Simulation summary

CoNi4 (space group I4/m) by EAM (force field) => cell volume (10 atoms) 115.1 Å³, volume per atom 11.51 Å³
Cr3B4 (space group Immm) by DFT (r2SCAN) => cell volume 110.2 Å³, number of formula units Z 2
Pt7NiGe3Si5 (space group Pm) by DFT (PBEsol) => cell volume 240.5 Å³, number of formula units Z 1
Rb2AcLaSe4 (space group P2/m) by DFT (PBEsol) => cell volume (Z = 1) 273.2 Å³
Pb2SeTe (space group P3m1) by DFT (r2SCAN) => cell volume 160.9 Å³, number of atoms in the cell 4
Mg4AuCu (space group I422) by AM05 => cell volume (Z = 2) 224.3 Å³
ε-GaSe by DFT (LDA) => cell volume 189.5 Å³, number of atoms in the cell 8
RbZnAs (space group P63/mmc) by DFT (PBEsol) => cell volume (6 atoms) 166.6 Å³